Calculated properties

When triclinic CaAg2(CO3)2 in P-1 (compare: mixture) is calculated with BEEF-vdW against the same mixture relaxed again (remark: relaxed again to a volume 10% larger than its try's), the ΔE vs. competing-phase mixture (BEEF-vdW) is 16 meV/atom.